Stillinger-Weber (force field) gives a two-dimensional crystal of ordered MoSe$_{0.75}$S$_{0.25}$Te a mean 2D Young's modulus of 84.99 N/m.

DFT (PBE) predicts that a sheet of BN has a mean 2D Young's modulus of 275.3 N/m.